| Crystal | Symmetry | Theory | Result |
|---|---|---|---|
| C8H24Cl6N2Re | Fm-3m | r²SCAN+rVV10 | distance to the next valence band of its spin 0.00 eV; distance to the valence top of the other spin 1.20 eV |
| Na2MnSnS4 | C2 | r²SCAN+rVV10 | distance to the next valence band of its spin 0.33 eV |
| YCoB5O10 | P21/c | r²SCAN+U | distance to the next valence band of its spin 0.00 eV; distance to the valence top of the other spin 0.10 eV |
| NiCr2S4 | C2/m | DFT (r2SCAN) | distance to the next valence band of its spin 0.10 eV |
| Br8 Li5 W1 | Cmmm | r²SCAN+U | distance to the next valence band of its spin 0.03 eV |
| Cd1 Cl6 K2 V1 | Fm-3m | r²SCAN+U+rVV10 | distance to the next valence band of its spin 0.02 eV |
| Bi2 Cl1 O4 Yb1 | P4/mmm | DFT (r2SCAN) | distance to the next valence band of its spin 0.04 eV |
| Br6 Na1 Rb1 Tc1 | P-31c | r²SCAN+rVV10 | distance to the next valence band of its spin 0.00 eV |
| Mg2CoI6 | P-31m | r²SCAN+U+rVV10 | distance to the next valence band of its spin 0.00 eV |
| ZrCuSiAs-type LaMnAsO | - | DFT (r2SCAN) | distance to the next valence band of its spin 0.00 eV |
| Cs2MnSnBr6 | Fm-3m | r²SCAN+U+rVV10 | distance to the next valence band of its spin 0.34 eV |
| NaLi2MnBr6 | P1 | r²SCAN+U+rVV10 | distance to the next valence band of its spin 0.18 eV; distance to the valence top of the other spin 0.25 eV |
| RbLiCoO3 | Cmcm | r²SCAN+U | distance to the next valence band of its spin 0.27 eV |
| Ga4 Mn1 Se8 Zn1 | P-4 | r²SCAN+rVV10 | distance to the next valence band of its spin 0.00 eV |
| manganese titanate | R-3c | r²SCAN+U | distance to the next valence band of its spin 0.04 eV |
| Ag1 Ba1 C2 O6 | C2/c | DFT (r2SCAN) | distance to the next valence band of its spin 0.00 eV |
| K2 Np3 O12 Zn1 | C2/m | DFT (r2SCAN) | distance to the next valence band of its spin 0.55 eV; distance to the valence top of the other spin 0.46 eV |
| Br5 La2 | P21/m | r²SCAN+rVV10 | distance to the next valence band of its spin 0.00 eV |
| Cr3 Na3 S8 Sn1 | R-3m | DFT (r2SCAN) | distance to the next valence band of its spin 0.00 eV |